Calculated properties

## C15 TaV2 (Fd-3m)
r2SCAN meta-GGA results
unit cell volume: 358.0 Å³
number of formula units Z: 8

## hexagonal hafnium diboride
vdW-DF3-opt2 results
cell volume V: 29.58 Å³
number of formula units Z: 1

## HZO (P-421m)
r2SCAN meta-GGA results
volume of the conventional unit cell (12 atoms): 152.5 Å³
volume per atom: 12.71 Å³

## monoclinic TlCl2Br (Cm)
PET-OMat-S+D3(BJ) (machine-learned potential) results
cell volume V: 481.9 Å³
number of atoms in the cell: 16

## alpha-aluminum fluoride (R-3c)
HSE06 hybrid DFT results
cell volume (hexagonal axes): 271.2 Å³
number of atoms in the cell: 24

## HfZrPt6 (P4/mmm)
r2SCAN meta-GGA results
volume of the conventional unit cell: 129.4 Å³
number of formula units Z: 1

## CoCr2Se4 (C2/m)
r2SCAN meta-GGA results
conventional cell volume (14 atoms): 265.7 Å³
volume per atom: 18.98 Å³

## Ti3WAl2 (P4/mmm)
DFT-LDA results
unit cell volume: 92.05 Å³
number of formula units Z: 1
volume per atom: 15.34 Å³